First-principles data

CaPtSi2 [Cmcm]; r2SCAN meta-GGA; interband ε$_2$ at 0.5 eV: 43; interband ε$_2$ at 0.75 eV: 23; interband ε$_2$ at 1 eV: 20; interband ε$_2$ at 1.25 eV: 17; interband ε$_2$ at 1.5 eV: 12; interband ε$_2$ at 2 eV: 7.8
CCa$_3$Ir$_2$ [C2/c]; r2SCAN meta-GGA; interband ε$_2$ at 0.5 eV: 52; interband ε$_2$ at 0.75 eV: 18; interband ε$_2$ at 1 eV: 13; interband ε$_2$ at 1.25 eV: 11; interband ε$_2$ at 1.5 eV: 9.6; interband ε$_2$ at 2 eV: 9.1
Mo$_4$NbW$_5$ [P4/mmm]; r2SCAN meta-GGA; interband ε$_2$ at 0.5 eV: 60; interband ε$_2$ at 0.75 eV: 31; interband ε$_2$ at 1 eV: 28; interband ε$_2$ at 1.25 eV: 27; interband ε$_2$ at 1.5 eV: 29; interband ε$_2$ at 2 eV: 27
Ba$_2$Ge$_5$Zn$_3$ [Ibam]; r2SCAN meta-GGA; interband ε$_2$ at 3 eV: 18; interband ε$_2$ at 5 eV: 6.9
CuSiZr [Pnma]; r2SCAN meta-GGA; interband ε$_2$ at 0.5 eV: 38; interband ε$_2$ at 0.75 eV: 36; interband ε$_2$ at 1 eV: 26; interband ε$_2$ at 1.25 eV: 21; interband ε$_2$ at 1.5 eV: 19; interband ε$_2$ at 2 eV: 19
Al$_4$LaPt [Cmcm]; r2SCAN meta-GGA; interband ε$_2$ at 0.5 eV: 73; interband ε$_2$ at 0.75 eV: 43; interband ε$_2$ at 1 eV: 32; interband ε$_2$ at 1.25 eV: 30; interband ε$_2$ at 1.5 eV: 30; interband ε$_2$ at 2 eV: 20
As$_3$BiP$_2$Y$_6$ [C2/m]; r²SCAN+rVV10; interband ε$_2$ at 0.5 eV: 4.7; interband ε$_2$ at 0.75 eV: 2.4; interband ε$_2$ at 1 eV: 7.2; interband ε$_2$ at 1.25 eV: 11; interband ε$_2$ at 1.5 eV: 12; interband ε$_2$ at 2 eV: 10
FeCuP [P4/nmm]; r2SCAN meta-GGA; interband ε$_2$ at 3 eV: 13; interband ε$_2$ at 5 eV: 8.0
Ni4CuZn3 [R-3m]; r2SCAN meta-GGA; interband ε$_2$ at 3 eV: 7.8; interband ε$_2$ at 5 eV: 8.0
Nb$_4$O$_6$Sr [P4/mmm]; r2SCAN meta-GGA; interband ε$_2$ at 3 eV: 6.9; interband ε$_2$ at 5 eV: 5.3
Ga$_4$Rh$_3$Ru [P4/mmm]; r2SCAN meta-GGA; interband ε$_2$ at 0.5 eV: 16; interband ε$_2$ at 0.75 eV: 20; interband ε$_2$ at 1 eV: 20; interband ε$_2$ at 1.25 eV: 19; interband ε$_2$ at 1.5 eV: 17; interband ε$_2$ at 2 eV: 16
Au$_8$MgZn$_2$ [C2/m]; r2SCAN meta-GGA; interband ε$_2$ at 3 eV: 7.5; interband ε$_2$ at 5 eV: 4.4
Zr2NbRu5Si2 [P4/mbm]; r2SCAN meta-GGA; interband ε$_2$ at 0.5 eV: 23; interband ε$_2$ at 0.75 eV: 14; interband ε$_2$ at 1 eV: 15; interband ε$_2$ at 1.25 eV: 16; interband ε$_2$ at 1.5 eV: 19; interband ε$_2$ at 2 eV: 28
S$_2$SnY$_3$ [Immm]; r2SCAN meta-GGA; interband ε$_2$ at 0.5 eV: 13; interband ε$_2$ at 0.75 eV: 9.0; interband ε$_2$ at 1 eV: 8.6; interband ε$_2$ at 1.25 eV: 6.9; interband ε$_2$ at 1.5 eV: 7.7; interband ε$_2$ at 2 eV: 8.6
MgZn2-type ErRe$_2$; r2SCAN meta-GGA; interband ε$_2$ at 3 eV: 17; interband ε$_2$ at 5 eV: 10
Ga$_4$La$_3$Ni$_4$ [I$\bar{4}$3m]; r2SCAN meta-GGA; interband ε$_2$ at 3 eV: 14; interband ε$_2$ at 5 eV: 7.6